[r2SCAN] CsAcSSe (R3m): unit cell volume (hexagonal axes, 12 atoms) = 446.1 Å³